HSE06 hybrid DFT predicts that Fe5B2 (Cmmm) has a total spin moment per formula unit of 13.22 μB.

r2SCAN meta-GGA gives TiFeO2F2 (C2/c) a net moment per formula unit of 0.00 μB.

r2SCAN meta-GGA predicts that Cu3Mg4HfO12 (Im-3) (remark: the magnetic order is undecided) has a net magnetic moment of 3.0 μB per formula unit.

r2SCAN+rVV10 predicts that YTe2S (Cmcm) has a total spin moment of 0.00 μB per formula unit.

r2SCAN meta-GGA predicts that Cd2O(OH)2 (P-3m1) has a magnetic moment per formula unit of 0.00 μB.

DFT (PBE) gives zirconium dioxide (Imma) a net moment per formula unit of 0.00 μB.

r2SCAN+U gives ZrVF6 (P-31m) a magnetic moment of 0.00 μB/formula unit.

optB88-vdW gives barium manganese fluoride (Cmc21) (remark: in its own antiferromagnetic order) a magnetic moment per formula unit of 0.00 μB.